Calculated properties

## monoclinic BiErO$_{4}$ [P2/c]
r²SCAN results
remark: 4f moments left out
total magnetic moment per atom: 0.00 μ_B/atom

## trigonal GeInSe [P$\bar{3}$m1]
HSE06+D3 results
total magnetic moment per atom: 0.00 μ_B/atom

## orthorhombic Mn$_{2}$S$_{4}$Sr [Fdd2]
r²SCAN results
total magnetic moment per atom: 0.00 μ_B/atom

## CoPd7As2 [I4/mmm]
PBEsol results
total magnetic moment per atom: 0.00 μ_B/atom

## NiCoMnF6 [P42nm]
r²SCAN+U results
total magnetic moment per atom: 0.00 μ_B/atom

## monoclinic Cl$_{6}$K$_{2}$MnTl$_{2}$ [C2/m]
r²SCAN+U+rVV10 results
total magnetic moment per atom: 0.00 μ_B/atom

## Ag3Mg2USe6 [C2/m]
r²SCAN results
total magnetic moment per atom: 0.00 μ_B/atom

## triclinic As$_{4}$O$_{31}$Pr$_{8}$SeV$_{4}$ [P1]
r²SCAN results
remark: 4f moments left out
total magnetic moment per atom: 0.00 μ_B/atom